Calculations on CsErO2 (P63/mmc) with a thermal average over PBEsol's bands (fitted to HSE06's) yield an electron conductivity effective mass (HSE06) of 0.459 m0.
With a thermal average over PBEsol's bands (fitted to HSE06's), we obtain for cubic gallium nitride an electron conductivity effective mass (HSE06) of 0.212 m0.
With a thermal average over PBEsol's bands (fitted to HSE06's), we obtain for Al5C3N (P6_3/mmc) an electron conductivity effective mass (HSE06) of 0.362 m0.